First-principles data

Formula & Space group & System & Theory & κ$_{L}$ along a in a single 100 nm grain [W/mK] & Phonon thermal conductivity in the b direction inside one 100 nm grain [W/mK] & Lattice thermal conductivity κ$_{L}$ of an individual 100 nm crystallite along the c axis [W/mK] \\
\hline
trigonal SrCa$_{2}$Bi$_{2}$ & P$\bar{3}$m1 & 600 K & r2SCAN+rVV10 & 0.89 & 0.89 & 0.94 \\
BiRuO4 & Pc & at 600 K & r²SCAN & 1.1 & 1.3 & 1.9 \\
trigonal CaSiTeO$_{6}$ & P312 & 300 K & r²SCAN & 11 & 11 & 4.1 \\
orthorhombic barium zinc oxysulfide & Cmcm & 300 K & r²SCAN & 2.4 & 1.5 & 3.1 \\